Crystal  Space group  Case  Theory  Remark  Result
Ho3Rh3Ga8  Immm  -  r2SCAN meta-GGA  -  number of 4p electrons per gallium atom in filled states 2.2; gallium 4p band centre (filled states only, Fermi level at zero) -3.36 eV
Al2Se3  Cc  Al interstitial (Al(i))  r²SCAN with HSE06 band edges  further charges may be stable  E(3+/+) - E_VBM 1.28 eV; E_CBM - E(3+/+) 1.61 eV; E(+/−) - E_VBM 2.35 eV; E_CBM - E(+/−) 0.54 eV; E(−/3−) - E_VBM 2.80 eV; E_CBM - E(−/3−) 0.09 eV